Simulation summary

Q: What does DFT (PBEsol) give for In3GaS2Se4 (space group Cm)?
A: The enthalpy of formation is -0.5 eV per atom.